Q: What does PBE give for In$_{2}$PAs (P-4m2, no. 115)?
A: The volume of the unit cell is 112.0 Å³ and the number of atoms in the cell is 4.